We ran rev-vdW-DF2 on PF5 (space group P63/mmc) and found that its cell volume V (Z = 2) is 164.3 Å³ and its volume per atom is 13.69 Å³. We ran r2SCAN+D3(BJ) on Ga2AlP2As (space group P3m1) and found that its cell volume V (6 atoms) is 126.3 Å³ and its volume per atom is 21.06 Å³. We ran r2SCAN+rVV10 on Cd<sub>3</sub>Ta(H<sub>2</sub>PO<sub>3</sub>)<sub>8</sub>·4H<sub>2</sub>O (space group P1) and found that its cell volume V (64 atoms) is 642.6 Å³. When SrCaHf3O8 (space group Cm) is calculated with DFT-PBEsol, the cell volume V (26 atoms) is 374.6 Å³. When Sc<sub>2</sub>FePd intermetallic (space group P4/mmm) is calculated with DFT-r2SCAN, the cell volume V (Z = 1) is 65.02 Å³. When Mn<sub>2</sub>CoGa intermetallic (space group Imm2) is calculated with DFT-r2SCAN, the cell volume V (8 atoms) is 105.0 Å³ and the volume per atom is 13.13 Å³. We ran PET-OMat-S (machine-learned potential) on tungsten cobalt nickel silicide (W<sub>2</sub>CoNiSi<sub>2</sub>) (space group R-3m) and found that its cell volume V (hexagonal axes) is 266.6 Å³ and its number of formula units Z is 3. When AgSi<sub>2</sub>As<sub>3</sub> (space group Cc) is calculated with DFT-PBEsol, the cell volume V is 530.1 Å³ and the number of atoms in the cell is 24.